Computed values

CaAu₁₁Al (C2/m, No. 12) | r2SCAN | unscreened free-electron (Drude) plasma energy: 5.20 eV | smallest principal value of unscreened ħω_p: 4.42 eV | plasmonic FOM (−Re ε/Im ε) at 633 nm: 1.1 | solar absorptance αs (opaque): 29 % | visible light transmittance of a 10 nm film: 35 % | bandwidth of hyperbolic dispersion: 0.00 eV
Ta₂Mo (I4/mmm, No. 139) | r2SCAN | unscreened free-electron (Drude) plasma energy: 6.72 eV | smallest principal value of unscreened ħω_p: 5.21 eV | lowest bulk plasmon energy: 14.47 eV | solar absorptance αs (opaque): 37 % | visible light transmittance of a 10 nm film: 21 % | bandwidth of hyperbolic dispersion: 0.00 eV
Mg₄PdPt₁₅ (P4/mmm, No. 123) | r2SCAN | unscreened free-electron (Drude) plasma energy: 5.05 eV | smallest principal value of unscreened ħω_p: 4.58 eV | lowest bulk plasmon energy: 20.98 eV | plasmonic FOM (−Re ε/Im ε) at 633 nm: 0.66 | solar absorptance αs (opaque): 28 % | visible light transmittance of a 10 nm film: 20 %
MgTiIrGa (F-43m) | r2SCAN | unscreened free-electron (Drude) plasma energy: 2.27 eV | lowest bulk plasmon energy: 15.36 eV | plasmonic FOM (−Re ε/Im ε) at 633 nm: 0.29 | solar absorptance αs (opaque): 43 % | visible light transmittance of a 10 nm film: 28 % | mean imaginary part of the interband dielectric function from 800 to 2500 nm: 32
BaYMn₂S₅ (P4/mmm, No. 123) | r2SCAN | unscreened free-electron (Drude) plasma energy: 2.55 eV | smallest principal value of unscreened ħω_p: 0.13 eV | lowest bulk plasmon energy: 1.10 eV | interband threshold energy Eib: 1.77 eV | width of the transparency window above the plasmon: 0.68 eV | solar absorptance αs (opaque): 72 %
Ca₃Ir₄Sn₄ (I4̄3m, No. 217) | r2SCAN | unscreened free-electron (Drude) plasma energy: 2.14 eV | lowest bulk plasmon energy: 12.30 eV | solar absorptance αs (opaque): 53 % | visible light transmittance of a 10 nm film: 35 % | mean imaginary part of the interband dielectric function from 800 to 2500 nm: 24
CaY2Au4Zn (R-3m) | r2SCAN | unscreened free-electron (Drude) plasma energy: 4.49 eV | smallest principal value of unscreened ħω_p: 4.42 eV | lowest bulk plasmon energy: 11.96 eV | plasmonic FOM (−Re ε/Im ε) at 633 nm: 0.68 | solar absorptance αs (opaque): 33 % | visible light transmittance of a 10 nm film: 37 %
YIrAl₂ (Cmcm, No. 63) | r2SCAN | unscreened free-electron (Drude) plasma energy: 4.13 eV | smallest principal value of unscreened ħω_p: 3.40 eV | lowest bulk plasmon energy: 16.17 eV | plasmonic FOM (−Re ε/Im ε) at 633 nm: 0.11 | solar absorptance αs (opaque): 44 % | visible light transmittance of a 10 nm film: 30 %
In₃Te₄ (P4̄3m, No. 215) | r2SCAN+rVV10 | unscreened free-electron (Drude) plasma energy: 3.10 eV | lowest bulk plasmon energy: 0.97 eV | width of the transparency window above the plasmon: 0.00 eV | solar absorptance αs (opaque): 69 % | visible light transmittance of a 10 nm film: 61 % | mean imaginary part of the interband dielectric function from 800 to 2500 nm: 1.7
Pd₈SnGe₂ (Immm, No. 71) | r2SCAN | unscreened free-electron (Drude) plasma energy: 4.75 eV | smallest principal value of unscreened ħω_p: 4.06 eV | plasmonic FOM (−Re ε/Im ε) at 633 nm: 0.37 | solar absorptance αs (opaque): 36 % | visible light transmittance of a 10 nm film: 25 % | bandwidth of hyperbolic dispersion: 0.00 eV
Ir₂CuGa (Fm3̄m, No. 225) | r2SCAN | unscreened free-electron (Drude) plasma energy: 6.44 eV | lowest bulk plasmon energy: 20.48 eV | solar absorptance αs (opaque): 38 % | visible light transmittance of a 10 nm film: 29 % | mean imaginary part of the interband dielectric function from 800 to 2500 nm: 26
TaNiZn (Pmma, No. 51) | r2SCAN | unscreened free-electron (Drude) plasma energy: 4.32 eV | smallest principal value of unscreened ħω_p: 2.23 eV | lowest bulk plasmon energy: 16.99 eV | solar absorptance αs (opaque): 41 % | visible light transmittance of a 10 nm film: 19 % | bandwidth of hyperbolic dispersion: 0.00 eV
HfNbV4 (F-43m) | r2SCAN | unscreened free-electron (Drude) plasma energy: 3.22 eV | lowest bulk plasmon energy: 9.88 eV | solar absorptance αs (opaque): 36 % | visible light transmittance of a 10 nm film: 11 % | mean imaginary part of the interband dielectric function from 800 to 2500 nm: 49
PdAuSn₂ (P3̄m1, No. 164) | r2SCAN | unscreened free-electron (Drude) plasma energy: 7.03 eV | smallest principal value of unscreened ħω_p: 6.39 eV | lowest bulk plasmon energy: 12.63 eV | plasmonic FOM (−Re ε/Im ε) at 633 nm: 0.77 | solar absorptance αs (opaque): 27 % | visible light transmittance of a 10 nm film: 21 %
Sc₂HfAg (P4/mmm, No. 123) | r2SCAN | unscreened free-electron (Drude) plasma energy: 3.80 eV | smallest principal value of unscreened ħω_p: 2.95 eV | lowest bulk plasmon energy: 12.69 eV | plasmonic FOM (−Re ε/Im ε) at 633 nm: 0.40 | solar absorptance αs (opaque): 40 % | visible light transmittance of a 10 nm film: 33 %
Mo2S3 (P21/m) | r2SCAN | unscreened free-electron (Drude) plasma energy: 2.85 eV | smallest principal value of unscreened ħω_p: 0.97 eV | solar absorptance αs (opaque): 58 % | visible light transmittance of a 10 nm film: 32 % | bandwidth of hyperbolic dispersion: 0.56 eV | mean imaginary part of the interband dielectric function from 800 to 2500 nm: 11